1. La2Ir3AuGa4 in No. 115: r2SCAN unscreened free-electron (Drude) plasma energy 3.90 eV, minimum unscreened plasma energy over polarizations 2.62 eV, energy of the lowest-lying plasmon 13.61 eV, plasmonic quality factor −ε1/ε2 at 633 nm 0.13, solar absorptance of an opaque sample 40 %, T_lum (film thickness 10 nm) 26 %
2. HfTi2AlN in Cmcm: HSE06 calculated Eg 0.00 eV